Simulation summary

tetragonal ZrCuSiP (P4/nmm, tetragonal) was studied in r²SCAN, where its magnetic moment equals 0.00 μB/formula unit.